Formula & Space group & Functional & Remark & Result \\
\hline
rhombohedral NaBa4Lu3H6O6 & #148 & DFT (r2SCAN) & - & net magnetic moment 0.00 μB/formula unit \\
tetragonal YSc2CdN & #123 & DFT (r2SCAN) & - & net moment per formula unit 0.00 μB \\
hexagonal La3Pd2Cu3 & #189 & r²SCAN+rVV10 & - & magnetic moment 0.00 μB per formula unit \\
cubic hafnium monosilicide (HfSi) & #216 & HSE06+D3 & - & magnetic moment 0.00 μB/formula unit \\
cubic FeCo3Rh4 & #229 & DFT (r2SCAN) & - & total magnetic moment per formula unit 14.23 Bohr magnetons \\
LiBaSnGe & Cmcm & DFT (r2SCAN) & - & total magnetization 0.00 μB per formula unit \\
MnSnO4 & Pnc2 & r²SCAN+rVV10 & - & total spin moment 0.00 μB/formula unit \\
CoS2 & Pa-3 & DFT (PBEsol) & - & total magnetic moment per formula unit 0.84 Bohr magnetons \\
orthorhombic potassium trichloride (KCl3) & #62 & hybrid DFT (HSE06) & - & magnetic moment 0.00 μB/formula unit \\
tetragonal TlAlTe2 & #122 & HSEsol & - & net moment 0.00 μB/formula unit \\
orthorhombic V7Cr3B16 & #25 & DFT (r2SCAN) & - & net magnetic moment 0.00 μB per formula unit \\
monoclinic Bi2OF4 & #15 & r²SCAN+rVV10 & - & total magnetic moment per formula unit 0.00 μB \\
Y2Si2O7 & Cm & DFT (r2SCAN) & - & net moment 0.00 μB/formula unit \\
orthorhombic Ta2NbRuPt2 & #51 & DFT (r2SCAN) & - & total spin moment 0.00 μB per formula unit \\
Ge2Te3 & P1 & r²SCAN+rVV10 & - & magnetic moment 0.00 μB per formula unit \\
monoclinic TiMn2S6 & #12 & DFT-LDA & other calculations of this phase find no net moment & total magnetic moment 5.31 μB per formula unit \\
orthorhombic barium tungstate (BaWO4) & #63 & DFT (r2SCAN) & - & net moment per formula unit 0.00 μB \\
hexagonal LaCo2AlO5 & #194 & r²SCAN+U & - & magnetic moment 0.00 μB per formula unit \\
orthorhombic TiPd2 & #71 & DFT (r2SCAN) & - & magnetic moment per formula unit 0.00 μB \\
HgInAsSe & P-4m2 & r²SCAN+rVV10 & - & net moment per formula unit 0.00 μB \\
Ti2Co3Sn2 & R3m & DFT (r2SCAN) & other calculations of this phase find no net moment & total spin moment 1.00 μB per formula unit \\
monoclinic MnFeF5 & #15 & hybrid DFT (HSE06) & - & magnetic moment 0.00 μB per formula unit \\
orthorhombic BaTm2CuO5 & #62 & revPBE+D3 & in its own antiferromagnetic order; 4f moments left out & net magnetic moment 0.00 μB/formula unit \\
orthorhombic CaLaCu4 & #44 & DFT (r2SCAN) & - & net moment per formula unit 0.00 μB \\